formula  symmetry  functional  plasma frequency [eV]  rms Fermi velocity [×10⁵ m/s]  resistivity times mean free path [×10⁻¹⁶ Ω m²]  spin polarisation of current [%]
MnCo3H4  Pm-3m  DFT (r2SCAN)  4.54  4.69  12.3  65